{"compound": "monoclinic Hg2AgBa2CsTe2Se2F2", "space_group": "No. 8", "system": "F vacancy defect (Vac_{F})", "method": "the study of a defect in DD-RSH-CAM (with r²SCAN+rVV10's lattice and size correction)", "donor level below the CBM (DD-RSH-CAM) [eV]": 0.68, "DD-RSH-CAM acceptor transition level of the defect relative to the valence band maximum [eV]": 1.89, "distance of the deepest anion-vacancy transition level from the closest band edge in DD-RSH-CAM [eV]": 0.68}